| compound | symmetry | theory | remark | result |
|---|---|---|---|---|
| As4 Ba1 In4 Sr3 | I4mm, No. 107 | DFT (PBEsol) | - | unit cell volume 728.4 Å³; number of formula units Z 2 |
| B1 sodium iodide | - | PET-OMAD-S (machine-learned potential) | - | volume of the conventional unit cell 263.2 Å³; number of formula units Z 4 |
| MgZn2WN4 | I-42m | r2SCAN meta-GGA | - | volume of the unit cell (16 atoms) 197.9 Å³ |
| B31 rhodium monogermanide | - | PET-MAD-S 1.6 (machine-learned potential) | - | conventional cell volume 122.2 Å³; number of formula units Z 4 |
| Ca4La4IrRu | I4/mmm | optB88-vdW | - | conventional cell volume 716.3 Å³; number of formula units Z 2 |
| Ba2 Bi2 Mg1 | Cmc21, No. 36 | DFT (PBEsol) | - | volume of the unit cell 778.9 Å³; number of atoms in the cell 20; volume per atom 38.95 Å³ |
| Cu1 Nb1 Ti1 | P4/nmm, No. 129 | r2SCAN meta-GGA | - | cell volume V 92.75 Å³; number of atoms in the cell 6 |
| manganese(II) telluride | P63/mmc, No. 194 | DFT (PBE) | not the ground state | unit cell volume 91.75 Å³; number of atoms in the cell 4 |